AgCu7O4 [P2/m] / PBEsol / unit cell volume: 157.6 Å³ / number of formula units Z: 1 / volume per atom: 13.13 Å³